[r2SCAN + spin-orbit coupling] K3CuP2S7 in P21/c: r2SCAN gap with the coupling = 2.49 eV
[r2SCAN + spin-orbit coupling] BaCeGeO5 in C2/c: r2SCAN gap with the coupling = 2.37 eV